DFT results

The (11-20) surface of YAgSe2 (P-3m1) (12.1 Å film) was studied in r2SCAN, where its surface energy equals 0.66 J/m2.